Simulation summary

r²SCAN gives YNbN₂ in P6₃/mmc, #194 a net magnetisation per formula unit of 0.00 μ_B.

PBEsol gives SrNdV₂O₅ in P4/mmm, #123 (remark: doubtful: the cells may be in different spin or electronic states, so their differences needn't come from the stated change; another spin order may be lower) a net magnetisation per formula unit of 3.39 μ_B.

r²SCAN predicts that NiAlO₂ in R3̄m, #166 has a net magnetisation per formula unit of 0.00 μ_B.

PBE predicts that Na₃NbSe₄ in R3c, #161 has a net magnetisation per formula unit of 0.00 μ_B.

r²SCAN+U predicts that Cs₃CuO₃ in P1̄, #2 has a net magnetisation per formula unit of 0.00 μ_B.

r²SCAN predicts that V2WRu3 in P4/mmm has a net magnetisation per formula unit of 0.00 μ_B.

r²SCAN gives Pt₂IrO₆ in Pmn2₁, #31 a net magnetisation per formula unit of 0.00 μ_B.

r²SCAN predicts that HfPtSi in F4̄3m, #216 has a net magnetisation per formula unit of 0.00 μ_B.

HSE06+D3 predicts that Cs₂O in P3̄m1, #164 has a net magnetisation per formula unit of 0.00 μ_B.

r²SCAN+rVV10 predicts that ScZr2In in P4/mmm has a net magnetisation per formula unit of 0.00 μ_B.

TM gives NiMnSb₂O₈ in Cmmm, #65 (remark: another spin order may be lower) a net magnetisation per formula unit of 5.00 μ_B.

r²SCAN gives Mn₄Pd₇Pt in P1̄, #2 a net magnetisation per formula unit of 0.00 μ_B.